Simulation summary

At the r2SCAN+rVV10 level, CuPt4Sb3 (#5) shows a D_calc of 12.71 g/cc, an energy relative to the most stable decomposition products of 90 meV per atom, an E_coh per atom of 4.91 eV atom⁻¹ and a density of states at the Fermi level of 0.40 per eV per atom.

At the r2SCAN+rVV10 level, AgBaTeF (#129) shows a D_calc of 6.65 g/cc, an energy relative to the most stable decomposition products of -57 meV per atom and an E_coh per atom of 4.41 eV atom⁻¹.

At the r2SCAN+rVV10 level, LaBa7O8 (#225) shows a D_calc of 6.28 g/cc, an energy relative to the most stable decomposition products of 14 meV per atom, an E_coh per atom of 5.54 eV atom⁻¹ and a density of states at the Fermi level of 0.17 per eV per atom.

At the r2SCAN level, NbHfF6 (#225) (remark: doubtful: a missing or small moment may come from starting with too little spin, or none) shows a D_calc of 4.465 g/cc, a ⟨dNN⟩ of 2.038 Å, a lattice constant a of 8.307 Å and an average of the 6 shortest interatomic distances from the Nb site of 2.129 Å.